Simulation summary

- IrCuSn4 (space group No. 141): r²SCAN energy above the ground-state hull 46 meV atom⁻¹, cohesive energy of the solid 4.11 eV per atom, N(EF) 0.29 per eV per atom, unrenormalised electronic heat capacity coefficient 4.08 mJ/(mol K²), mass density 9.33 g cm⁻³, spin-orbit-corrected formation energy per atom -0.094 eV per atom
- Sr3Rh4Bi4 (space group No. 217): r2SCAN+rVV10 energy above the ground-state hull 99 meV atom⁻¹, cohesive energy of the solid 4.07 eV per atom, N(EF) 0.42 per eV per atom, unrenormalised electronic heat capacity coefficient 10.9 mJ/(mol K²), mass density 8.86 g cm⁻³, spin-orbit-corrected formation energy per atom -0.463 eV per atom
- Gd3InN (space group Pm-3m): r²SCAN vibrational entropy at 50 K 30.0 J/(mol K), vibrational entropy at 100 K 80.0 J/(mol K), vibrational entropy at 200 K 149.0 J/(mol K), vibrational entropy at 298 K 195.0 J/(mol K), vibrational entropy at 600 K 279.0 J/(mol K), vibrational entropy at 1000 K 342.5 J/(mol K)
- NbAl (space group No. 194): PET-OMAD-S (machine-learned potential) lowest q = 0 optical phonon frequency ν_opt (minus sign if imaginary) 101.0 1/cm, mean linear expansion coefficient α at 300 K 9.230 ×10⁻⁶ K⁻¹, basal-plane linear expansion coefficient α⊥ at 300 K 9.026 ×10⁻⁶ K⁻¹, linear expansion coefficient α∥c at 300 K 9.639 ×10⁻⁶ K⁻¹, Grüneisen constant γ at 300 K 1.686, constant-pressure heat capacity at 300 K 46.36 J/(mol K)